With r2SCAN with spin–orbit coupling, we obtain for monoclinic ordered AuTe0.5S0.5 in No. 8 (remark: The undoped crystal's own electrons and holes change the coefficient by 10 μV/K or more up to 10²⁰ per cm³ at 300 K, up to 10²¹ at 600 K and up to 10²¹ at 900 K, and the second set's often at heavier doping and lower temperature too. Those values, of which some even have their sign reversed, hang on the overlap, and on giving electrons and holes the same relaxation time. r2SCAN can close a real gap. HSE06 gives these bands no gap) a thermoelectric power of the undoped crystal at room temperature with density-of-states scattering of -41 μV/K, a thermoelectric power of the undoped crystal at 600 K with density-of-states scattering of -58 μV/K and a thermoelectric power of the undoped crystal at 900 K with density-of-states scattering of -57 μV/K. With r2SCAN with spin–orbit coupling, we obtain for Ag3CrO4F in P-43m (remark: The undoped crystal's own electrons and holes change the coefficient by 10 μV/K or more up to 10¹⁸ per cm³ at 900 K, and the second set's often at heavier doping and lower temperature too. Those values hang on the gap, and on giving electrons and holes the same relaxation time. r2SCAN usually makes a gap too narrow. HSE06 gives these bands a gap of 2.45 eV) a thermoelectric power of the undoped crystal at 900 K with density-of-states scattering of 443 μV/K. Calculations on monoclinic ordered HgGeAs1.5P0.5 in No. 5 with r2SCAN with spin–orbit coupling (remark: The undoped crystal's own electrons and holes change the coefficient by 10 μV/K or more up to 10¹⁹ per cm³ at 300 K, up to 10¹⁹ at 600 K and up to 10²⁰ at 900 K, and the second set's often at heavier doping and lower temperature too. Those values, of which some even have their sign reversed, hang on the gap, and on giving electrons and holes the same relaxation time. r2SCAN usually makes a gap too narrow. HSE06 gives these bands a gap of 0.04 eV) yield a thermoelectric power of the undoped crystal at room temperature with density-of-states scattering of -143 μV/K, a thermoelectric power of the undoped crystal at 600 K with density-of-states scattering of -99 μV/K and a thermoelectric power of the undoped crystal at 900 K with density-of-states scattering of -72 μV/K. Calculations on tetragonal Ba3Hf2Se7 in No. 139 with r2SCAN with spin–orbit coupling (remark: The undoped crystal's own electrons and holes change the coefficient by 10 μV/K or more up to 10¹⁸ per cm³ at 600 K and up to 10¹⁹ at 900 K, and the second set's often at heavier doping and lower temperature too. Those values, of which some even have their sign reversed, hang on the gap, and on giving electrons and holes the same relaxation time. r2SCAN usually makes a gap too narrow. HSE06 gives these bands a gap of 0.94 eV) yield a thermoelectric power of the undoped crystal at room temperature with density-of-states scattering of -963 μV/K, a thermoelectric power of the undoped crystal at 600 K with density-of-states scattering of -548 μV/K and a thermoelectric power of the undoped crystal at 900 K with density-of-states scattering of -391 μV/K. Calculations on triclinic ordered CuIn0.75Al0.25Se2 in No. 1 with HSE06 with spin–orbit coupling yield a thermoelectric power of the undoped crystal at 600 K with density-of-states scattering of -837 μV/K and a thermoelectric power of the undoped crystal at 900 K with density-of-states scattering of -547 μV/K. With r2SCAN with spin–orbit coupling, we obtain for tetragonal AgAl5Se8 in No. 111 a thermoelectric power of the undoped crystal at 900 K with density-of-states scattering of -917 μV/K. With HSE06 with spin–orbit coupling, we obtain for 2H-MoTe2 a thermoelectric power of the undoped crystal at 600 K with density-of-states scattering of -309 μV/K and a thermoelectric power of the undoped crystal at 900 K with density-of-states scattering of -174 μV/K. With r2SCAN with spin–orbit coupling, we obtain for Heusler alloy Ru2TiGe (remark: The undoped crystal's own electrons and holes change the coefficient by 10 μV/K or more up to 10¹⁹ per cm³ at 300 K, up to 10¹⁹ at 600 K and up to 10²⁰ at 900 K, and the second set's often at heavier doping and lower temperature too. Those values hang on the gap, and on giving electrons and holes the same relaxation time. HSE06 gives these bands a gap of 0.69 eV) a thermoelectric power of the undoped crystal at room temperature with density-of-states scattering of 157 μV/K, a thermoelectric power of the undoped crystal at 600 K with density-of-states scattering of 132 μV/K and a thermoelectric power of the undoped crystal at 900 K with density-of-states scattering of 117 μV/K. With r2SCAN with spin–orbit coupling, we obtain for orthorhombic La2CuSbS5 in No. 46 a thermoelectric power of the undoped crystal at 900 K with density-of-states scattering of -793 μV/K. Calculations on orthorhombic PrAsS in No. 62 with r2SCAN with spin–orbit coupling (remark: The undoped crystal's own electrons and holes change the coefficient by 10 μV/K or more up to 10¹⁸ per cm³ at 300 K, up to 10¹⁹ at 600 K and up to 10²⁰ at 900 K, and the second set's often at heavier doping and lower temperature too. Those values, of which some even have their sign reversed, hang on the gap, and on giving electrons and holes the same relaxation time. r2SCAN usually makes a gap too narrow. In the DFT code and without spin-orbit coupling, HSE06 gives these bands a gap of 0.05 eV) yield a thermoelectric power of the undoped crystal at room temperature with density-of-states scattering of -30 μV/K, a thermoelectric power of the undoped crystal at 600 K with density-of-states scattering of -6 μV/K and a thermoelectric power of the undoped crystal at 900 K with density-of-states scattering of 1 μV/K. With r2SCAN with spin–orbit coupling, we obtain for hexagonal YbCdSn in No. 189 (remark: The undoped crystal's own electrons and holes change the coefficient by 10 μV/K or more up to 10²¹ per cm³ at 300 K, up to 10²¹ at 600 K and up to 10²¹ at 900 K, and the second set's often at heavier doping and lower temperature too. Those values, of which some even have their sign reversed, hang on the overlap, and on giving electrons and holes the same relaxation time. r2SCAN can close a real gap) a thermoelectric power of the undoped crystal at room temperature with density-of-states scattering of -79 μV/K, a thermoelectric power of the undoped crystal at 600 K with density-of-states scattering of -115 μV/K and a thermoelectric power of the undoped crystal at 900 K with density-of-states scattering of -94 μV/K. Calculations on monoclinic Mg2ScNbN4 in No. 10 with HSE06 with spin–orbit coupling yield a thermoelectric power of the undoped crystal at 600 K with density-of-states scattering of -751 μV/K and a thermoelectric power of the undoped crystal at 900 K with density-of-states scattering of -556 μV/K.